Simulation summary

compound & symmetry & theory & remark & result \\
\hline
HgSr₂S₃ & #5 & r2SCAN meta-GGA & - & unit-cell volume (Z = 4) 655.0 Å³ \\
BiCaBaH & #187 & SCAN+rVV10 & - & unit cell volume (4 atoms) 115.7 Å³ \\
ordered In₀.₇₅Ga₀.₂₅N & #121 & r2SCAN+rVV10 & - & cell volume V 229.3 Å³; number of atoms in the cell 16 \\
AlInCu₂Te₄ & #121 & HSE06 hybrid DFT & - & volume of the unit cell 464.6 Å³; number of formula units Z 2 \\
NiEr₂Sb₂ & #160 & r2SCAN meta-GGA & - & unit cell volume (hexagonal axes) 361.1 Å³; number of formula units Z 3 \\
Ni₂VSi & #225 & optB86b-vdW & - & unit cell volume 182.9 Å³; number of formula units Z 4 \\
wolframite-type WMgO₄ & #13 & TM & - & unit cell volume (Z = 2) 131.5 Å³ \\
SnIn₂MgSb₄ & #121 & HSEsol & - & conventional cell volume (Z = 2) 541.0 Å³ \\
Re₂CaGe₂ & #139 & r2SCAN meta-GGA & - & cell volume (Z = 2) 181.7 Å³ \\
H₄MnO₂Cl₂ & #12 & r2SCAN meta-GGA & not the ground state & volume of the conventional unit cell (18 atoms) 231.3 Å³ \\
Ni₄CaGeP₂ & #123 & DFT (PBEsol) & - & unit cell volume (Z = 1) 108.3 Å³; volume per atom 13.54 Å³ \\
ScAg₂Cs₃F₉ & #164 & r2SCAN meta-GGA & - & unit cell volume (Z = 1) 266.2 Å³ \\
SrCaSi4 & P2/c & DFT (PBEsol) & - & unit cell volume 254.8 Å³; number of atoms in the cell 12 \\
Ag₃RhCa₄ & #166 & r2SCAN meta-GGA & - & cell volume V (hexagonal axes, Z = 3) 565.4 Å³ \\
VRu4Ge3 & I4/mmm & DFT-LDA & - & volume of the conventional unit cell 209.6 Å³; number of atoms in the cell 16 \\
GaPt₂Sc & #123 & TM & - & unit cell volume (4 atoms) 64.21 Å³; volume per atom 16.05 Å³ \\